{"compound": "Fe₃Zn", "space_group": "No. 65", "method": "r²SCAN", "shear modulus [GPa]": 68.4, "elastic modulus [GPa]": 179, "ν": 0.31, "calculated density [g/cc]": 7.93, "inverse volume compressibility [GPa]": 154, "universal anisotropy index A^U": 2.3}
{"compound": "LaScAg", "space_group": "No. 129", "method": "r²SCAN", "shear modulus [GPa]": 17.1, "elastic modulus [GPa]": 46.5, "ν": 0.36, "calculated density [g/cc]": 5.94, "inverse volume compressibility [GPa]": 55.5, "universal anisotropy index A^U": 0.69}
{"compound": "MgPd₆Cu", "space_group": "No. 123", "method": "r²SCAN", "shear modulus [GPa]": 43.3, "elastic modulus [GPa]": 119, "ν": 0.38, "calculated density [g/cc]": 10.3, "inverse volume compressibility [GPa]": 160, "universal anisotropy index A^U": 1.6}
{"compound": "KNa₂AuO₂", "space_group": "No. 58", "method": "r²SCAN", "shear modulus [GPa]": 21.1, "elastic modulus [GPa]": 53.1, "ν": 0.26, "calculated density [g/cc]": 4.86, "inverse volume compressibility [GPa]": 35.1, "universal anisotropy index A^U": 1.5}
{"compound": "ScMn₂Pt₉", "space_group": "No. 123", "method": "r²SCAN", "shear modulus [GPa]": 90.8, "elastic modulus [GPa]": 240, "ν": 0.32, "calculated density [g/cc]": 17.4, "inverse volume compressibility [GPa]": 224, "universal anisotropy index A^U": 0.34}
{"compound": "Sc₃NbO", "space_group": "No. 221", "method": "r²SCAN", "shear modulus [GPa]": 50.3, "elastic modulus [GPa]": 130, "ν": 0.29, "calculated density [g/cc]": 4.66, "inverse volume compressibility [GPa]": 106, "universal anisotropy index A^U": 1.2}
{"compound": "Nb3Se2", "space_group": "P-3m1", "method": "r²SCAN+D4", "shear modulus [GPa]": 20, "elastic modulus [GPa]": 54}
{"compound": "KNaPb₂Cl₆", "space_group": "No. 146", "method": "r²SCAN+rVV10", "shear modulus [GPa]": 5.4, "elastic modulus [GPa]": 15.0, "ν": 0.39, "calculated density [g/cc]": 3.78, "inverse volume compressibility [GPa]": 22.9, "universal anisotropy index A^U": 1.3}
{"compound": "(COS)2(CO2)9", "space_group": "P-1", "method": "r²SCAN+rVV10", "shear modulus [GPa]": 4, "elastic modulus [GPa]": 11}
{"compound": "Y₃Mg₃Ag₂Au", "space_group": "No. 189", "method": "r²SCAN", "shear modulus [GPa]": 20.1, "elastic modulus [GPa]": 54.7, "ν": 0.36, "calculated density [g/cc]": 5.97, "inverse volume compressibility [GPa]": 65.8, "universal anisotropy index A^U": 2.1}
{"compound": "Sb₄As₂Se₃", "space_group": "No. 12", "method": "r²SCAN+rVV10", "shear modulus [GPa]": 21, "elastic modulus [GPa]": 53}
{"compound": "Ba₂PtGa₃", "space_group": "No. 25", "method": "r²SCAN", "shear modulus [GPa]": 21.1, "elastic modulus [GPa]": 55.2, "ν": 0.31, "calculated density [g/cc]": 6.79, "inverse volume compressibility [GPa]": 47.3, "universal anisotropy index A^U": 0.23}
{"compound": "Sc₃Mg₃Pd₂Au", "space_group": "No. 189", "method": "r²SCAN", "shear modulus [GPa]": 13.2, "elastic modulus [GPa]": 37.7, "ν": 0.43, "calculated density [g/cc]": 5.84, "inverse volume compressibility [GPa]": 85.8, "universal anisotropy index A^U": 2.8}
{"compound": "SrV₄O₈", "space_group": "No. 12", "method": "r²SCAN+U", "shear modulus [GPa]": 40.5, "elastic modulus [GPa]": 104, "ν": 0.29, "calculated density [g/cc]": 3.93, "inverse volume compressibility [GPa]": 78.6, "universal anisotropy index A^U": 2.7}
{"compound": "Sr₂RhAs", "space_group": "No. 38", "method": "r²SCAN+rVV10", "shear modulus [GPa]": 19.0, "elastic modulus [GPa]": 50.2, "ν": 0.33, "calculated density [g/cc]": 5.45, "inverse volume compressibility [GPa]": 47.3, "universal anisotropy index A^U": 0.86}
{"compound": "ordered SiTe₀.₅S₀.₅", "space_group": "No. 11", "method": "r²SCAN", "shear modulus [GPa]": 16, "elastic modulus [GPa]": 37}